Ba3IrO9RuZn [P-3m1] by DFT (r2SCAN) -> mean spins with what they induce (Ru) 2.72 μB, mean spins with what they induce (Ir) 1.69 μB
NaV5Se8 (sodium vanadium selenide) [Cm] by DFT (r2SCAN) -> nearest neighbours (V–Se) 2.40 Å, nearest neighbours (Na–Se) 3.14 Å